Simulation summary

Formula, Space group, System, Theory, Remark, Result
Zr4N, Pm-3m, -, r²SCAN, -, absorption of a small sphere in water (400 to 700 nm) 14 μm²/μm³; absorption of a small sphere in water (700 to 1350 nm) 5.2 μm²/μm³
Sn3BiS6, P2_1/m, -, r2SCAN+rVV10, -, elastic constant (C44) 14.0 GPa; elastic constant (C55) 20.0 GPa; elastic constant (C66) 28.4 GPa; elastic constant (C15) 5.5 GPa; elastic constant (C25) 6.9 GPa; elastic constant (C35) 1.3 GPa
zinc metavanadate, Pbcn, Nd on the Zn site, r2SCAN with HSE06 band edges, -, zero phonon line (hole capture at charge 0) 2.87 eV; relaxation energy (hole capture at charge 0) 0.25 eV; mean phonon energy (hole capture at charge 0) 84 meV; lower bound on the Huang Rhys factor (hole capture at charge 0) 2.9; classical barrier to nonradiative capture (hole capture at charge 0) 6.96 eV; emission peak if radiative (hole capture at charge 0) 2.62 eV
AlFeY, Amm2, -, r²SCAN, -, formation energy -0.29 eV/atom
ZnNi3, I4/mmm, -, r²SCAN, -, density 9.09 g/cm³; energy above competing phases 21 meV/atom; cohesive energy 3.94 eV/atom; states at Fermi level 0.75 per eV per atom
C5H7N2O3PZn, P2_1/c, -, r2SCAN+rVV10, -, gap slope with pressure -30.0 meV/GPa; computed gap slope with log volume 0.57 eV; computed least direct gap slope with log volume 0.44 eV; hydrostatic bulk modulus 18.9 GPa
CuCo4Ti3, R-3m, -, GGA-PBEsol, -, shear modulus 35 GPa; Young's modulus 101 GPa
MgCr2Te4, Fd-3m, -, r2SCAN+rVV10, "may be too low, without LO-TO splitting", highest phonon frequency 270 cm-1
ZnRuFeMo, F-43m, -, r²SCAN, -, bulk modulus 202 GPa
Al2GaYN4, P-42m, -, GGA-PBEsol, -, hole mass (harmonic mean over directions) 1.614 m_e; shear modulus (Hill average) 58.74 GPa; Young's modulus (Hill average) 157.6 GPa; elastic constant C11 215.8 GPa; elastic constant C12 137.1 GPa
In2Ag2SiS6, Cc, -, r²SCAN, -, rms displacement along one axis at 298 K (Ag) 0.182 Å; rms displacement along one axis at 298 K (In) 0.121 Å; rms displacement along one axis at 298 K (Si) 0.101 Å; rms displacement along one axis at 298 K (S) 0.123 Å
Ga2Ca3GeSi, Imm2, -, r²SCAN, -, daylight through a 10 nm film 27 %; width of hyperbolic range 0.62 eV; mean interband ε2 from 800 to 2500 nm 8.9